Calculated properties

When ordered IrSn₀.₅Si₀.₅ [Pmmn, #59] is calculated with r²SCAN, the hull distance is 2 meV atom⁻¹, the cohesion energy is 6.08 eV per atom, the density of states at the Fermi level is 0.25 per eV per atom, the unenhanced Sommerfeld coefficient γ is 1.18 mJ/(mol K²), the density ρ is 13.15 g/cm^3 and the DFT+SOC formation energy is -0.504 eV per atom.
When Sn₄Zn [I4/mmm, #139] is calculated with r²SCAN, the hull distance is 169 meV atom⁻¹, the cohesion energy is 2.73 eV per atom, the density of states at the Fermi level is 0.44 per eV per atom, the unenhanced Sommerfeld coefficient γ is 5.25 mJ/(mol K²), the density ρ is 6.76 g/cm^3 and the DFT+SOC formation energy is 0.171 eV per atom.
When HfMnRh₂ [P4/mmm, #123] is calculated with r²SCAN, the hull distance is 0.0 meV atom⁻¹, the cohesion energy is 5.95 eV per atom, the density of states at the Fermi level is 0.25 per eV per atom, the unenhanced Sommerfeld coefficient γ is 2.36 mJ/(mol K²), the density ρ is 11.71 g/cm^3 and the DFT+SOC formation energy is -0.830 eV per atom.
We ran r²SCAN on Tm [Fm3̄m, #225] and found that its hull distance is 77 meV atom⁻¹, its density of states at the Fermi level is 1.49 per eV per atom, its unenhanced Sommerfeld coefficient γ is 3.52 mJ/(mol K²) and its density ρ is 9.33 g/cm^3. When Tm (P63/mmc) is measured, the Sommerfeld coefficient is 22.3 mJ/(mol K²) (low-temperature specific heat). When Tm (hexagonal, P63/mmc) is measured, the density is 9.33 g/cm³ (293 K).